With r2SCAN, we obtain for CsPbO(CO<sub>3</sub>) in C2 a formation energy of -1.5 eV/atom.

With PBEsol, we obtain for NaInF<sub>4</sub> in I4<sub>1</sub>/amd (compare: structure) a volume in PBEsol of 12.10 Å³ per atom and a formation energy in PBEsol of -2.594 eV per atom.

Calculations on rubidium perchlorate in I4<sub>1</sub>/amd with r2SCAN yield a magnetic moment of 0.0 μB/atom.

Calculations on V<sub>4</sub>Mn<sub>3</sub>Cu in Im-3m (spin-paired calculation) with r2SCAN yield a formation energy of 0.0 eV/atom.

Calculations on Bi6MoO12 in R-3 with HSE06 yield a calculated least direct gap of 2.98 eV.

With PBE+D3(BJ), we obtain for a sheet of GaAlO3 in R3m (1 layer) a cleavage energy of 0.7 J/m2.

Calculations on K2MgI4 in I4/mmm with HSE06@PBE yield a calculated band gap of 3.4 eV.

With HSE06, we obtain for Si(O2)2 in I41/amd a calculated least direct gap of 4.69 eV.

With r2SCAN+rVV10, we obtain for Sn<sub>2</sub>(BF<sub>4</sub>)IF<sub>2</sub> in P1 a formation energy of -2.4 eV/atom.

Calculations on TaSbO<sub>4</sub> in C2/c with r2SCAN yield an electronic permittivity by r2SCAN of 5.38.

Calculations on LiFeSi<sub>2</sub>O<sub>6</sub> in P2<sub>1</sub> with r2SCAN+U yield a largest atomic moment of 3.78 μB, a magnetisation of 0.00 T and a lead of parallel spins over the best other order of -83 meV per magnetic atom.

With r2SCAN+U, we obtain for Cd<sub>5</sub>Ni<sub>2</sub>O<sub>8</sub> in Immm a density of 7.13 g/cm³ and an energy above competing phases of 63 meV/atom.